crystal & space group & theory & c33 [GPa] & c44 [GPa] & Poisson's ratio from the Hill-averaged bulk and shear moduli & polycrystalline P-wave velocity [km s⁻¹] & S-wave velocity of the polycrystalline material [km s⁻¹] & Debye temperature ΘD from the average sound velocity [K] \\
\hline
Cd2Zn3STe4 & #160 & GGA-PBEsol & 92.17 & 16.57 & 0.330 & 3.587 & 1.807 & 197.5 \\